Calculated properties

| crystal | symmetry | theory | remark | result |
|---|---|---|---|---|
| calcium zirconium selenide (CaZrSe3) | #63 | r2SCAN+rVV10 | - | cell volume V 487.6 Å³; number of formula units Z 4; volume per atom 24.38 Å³ |
| zirconium zinc antimonide (Zr6ZnSb2) | #189 | DFT-r2SCAN | - | cell volume V (9 atoms) 197.7 Å³ |
| Al3GaN3P | P1 | DFT-PBEsol | - | cell volume V 202.5 Å³; number of atoms in the cell 16 |
| NiGeO3 | #161 | r2SCAN50 | not the ground state | cell volume V (hexagonal axes) 271.2 Å³; number of atoms in the cell 30 |
| lanthanum aluminum oxide (La5AlO9) | #146 | MACE-MPA-0 (machine-learned potential) | - | cell volume V (hexagonal axes) 721.2 Å³; number of formula units Z 3 |
| tungsten zirconium carbide (WZrC2) | #156 | DFT-PBEsol | - | cell volume V (16 atoms) 216.1 Å³; volume per atom 13.50 Å³ |
| copper tin zinc oxide (CuSnZn2O4) | #44 | rev-vdW-DF2 | - | cell volume V 252.8 Å³; number of formula units Z 2 |
| Mg3BN3 | #185 | DFT-r2SCAN | - | cell volume V 519.5 Å³; number of formula units Z 6; volume per atom 12.37 Å³ |